PbSnSi2O8 (space group Cmm2) by PET-OMAD-S (machine-learned potential) → lowest optical phonon at the zone centre (negative if imaginary) 100.5 cm⁻¹, mean linear thermal expansion coefficient at 300 K 6.362 10⁻⁶/K, mean Grüneisen parameter at 300 K 1.323, heat capacity at constant pressure at 300 K 212.2 J/(mol K), entropy at 298.15 K 187.9 J/(mol K)
ordered Mg0.5Hg0.5S (space group Cm) by GGA-PBEsol → lowest optical phonon at the zone centre (negative if imaginary) 47.40 cm⁻¹, mean electronic relative permittivity 7.342, mean linear thermal expansion coefficient at 300 K 13.76 10⁻⁶/K, mean Grüneisen parameter at 300 K 1.202, heat capacity at constant pressure at 300 K 46.44 J/(mol K), entropy at 298.15 K 69.98 J/(mol K)
TiRu2Ta (space group Fm-3m) by PET-OMAD-S (machine-learned potential) → lowest optical phonon at the zone centre (negative if imaginary) 170.6 cm⁻¹, mean linear thermal expansion coefficient at 300 K 7.232 10⁻⁶/K, mean Grüneisen parameter at 300 K 1.909, heat capacity at constant pressure at 300 K 95.16 J/(mol K), entropy at 298.15 K 128.40 J/(mol K)
In6PAs4Sb (space group Pmm2) by GGA-PBEsol → lowest optical phonon at the zone centre (negative if imaginary) 29.08 cm⁻¹, mean linear thermal expansion coefficient at 300 K 3.899 10⁻⁶/K, mean Grüneisen parameter at 300 K 0.467, heat capacity at constant pressure at 300 K 284.8 J/(mol K), entropy at 298.15 K 478.3 J/(mol K)